Within r²SCAN with HSE06 band edges, the point defect Mg_Al in Al4BaO7 [Pnma, orthorhombic] (site 8d at 0.16 0.0 0.8, in the growth that favours it most) (remark: further charges may be stable) is found to have a formation energy ΔEf with the Fermi level at the center of the bandgap of 0.72 eV.
Within linear response in r²SCAN, NbSiZr [Pnma, orthorhombic] is found to have a λe-ph of 0.32.
Ba2Cl8CsV [P2/m, monoclinic] was studied in DFT-HSE06, where its computed minimum direct energy gap equals 2.88 eV.
Within vdW-DF-C09, Al4Ga3Sr2Zn [P-4m2, tetragonal] is found to have a density of states within about 0.2 eV of the Fermi energy of 0.192 states/eV per atom.
Within DFT-r2SCAN, Al3Cu2HfNiY2 [Amm2, orthorhombic] is found to have an unscreened free-carrier plasma energy ħω_p of 3.52 eV, a minimum unscreened plasma energy over polarizations of 3.06 eV, a lowest volume plasmon energy Ep of 14.73 eV, a solar energy absorption of an opaque layer of 44 %, a visible light transmittance of a 10 nm film of 25 % and a spectral width of the hyperbolic regime of 0.00 eV.
Within DFT-r2SCAN, B3La2Na3O9 [Amm2, orthorhombic] is found to have a 5d orbital population per La atom (occupied states) of 1.1, a lanthanum 5d band centre (filled states only, valence band top at zero) of -2.70 eV, a 4f orbital population per La atom (occupied states) of 0.2, a lanthanum 4f band centre (filled states only, valence band top at zero) of -1.68 eV, a 2p orbital population per B atom (occupied states) of 1.0 and a boron 2p band centre (filled states only, valence band top at zero) of -3.90 eV.
Within r²SCAN+rVV10, S3SnSr [R-3, rhombohedral] is found to have an effective mass of electrons in the (001) plane of 0.65 m_0 and a conduction-band effective mass along c of 0.60 m_0.
Within DFT-r2SCAN, La2Ag2In [Cmmm] is found to have a B0 of 54 GPa.